DFT results

CaCu3O4 (calcium copper oxide) (Cmmm, No. 65)
functional: r2SCAN+U
energy above the ground-state hull: 60 meV atom⁻¹
crystal density: 5.08 g cm⁻³

C7H4INO4 (P21/c)
functional: r2SCAN+rVV10
energy above the ground-state hull: 450 meV atom⁻¹
atomisation energy per atom: 4.98 eV/atom
crystal density: 2.44 g cm⁻³
E_form (SOC): -0.214 eV/atom

RbK2Cu3P2 (R-3m)
functional: r²SCAN
energy above the ground-state hull: 0.0 meV atom⁻¹
atomisation energy per atom: 3.03 eV/atom
crystal density: 3.65 g cm⁻³

Ra2CoF6 (radium cobalt fluoride) (I4/mmm, No. 139)
functional: r2SCAN+U
energy above the ground-state hull: 0.0 meV atom⁻¹
crystal density: 7.20 g cm⁻³
E_form (SOC): -3.534 eV/atom

Hf-Ru-Pd-Bi compound Hf2RuPdBi2 (I-42d, No. 122)
functional: r²SCAN
energy above the ground-state hull: 31 meV atom⁻¹
atomisation energy per atom: 5.13 eV/atom
crystal density: 12.36 g cm⁻³
E_form (SOC): -0.465 eV/atom

Cs3Sb2Br6Cl3 (P-3m1)
functional: r2SCAN+rVV10
energy above the ground-state hull: 0.0 meV atom⁻¹
atomisation energy per atom: 2.96 eV/atom
crystal density: 4.19 g cm⁻³
E_form (SOC): -1.468 eV/atom

Cs3HSe2O8 (C2/c, No. 15)
functional: r²SCAN
energy above the ground-state hull: 0.0 meV atom⁻¹
atomisation energy per atom: 3.68 eV/atom
crystal density: 4.12 g cm⁻³

K2LiMnCl5 (Cmc21)
functional: r2SCAN+U+rVV10
energy above the ground-state hull: 45 meV atom⁻¹
crystal density: 2.39 g cm⁻³

LaAg2PuO2Te2 (P4mm)
functional: r²SCAN
energy above the ground-state hull: 10 meV atom⁻¹
atomisation energy per atom: 4.87 eV/atom
crystal density: 8.42 g cm⁻³
E_form (SOC): -1.965 eV/atom

Sr2PdH4 (Pnma)
functional: r²SCAN
energy above the ground-state hull: 0.0 meV atom⁻¹
atomisation energy per atom: 3.07 eV/atom
crystal density: 4.68 g cm⁻³

Li3SrCrN3 (lithium strontium chromium nitride) (R-3, No. 148)
functional: r²SCAN
energy above the ground-state hull: 12 meV atom⁻¹
atomisation energy per atom: 3.87 eV/atom
crystal density: 3.64 g cm⁻³

ordered LiI0.25Br0.25Cl0.5 (Pmn21, No. 31)
functional: r2SCAN+rVV10
energy above the ground-state hull: 24 meV atom⁻¹
atomisation energy per atom: 3.32 eV/atom
crystal density: 2.66 g cm⁻³
E_form (SOC): -1.809 eV/atom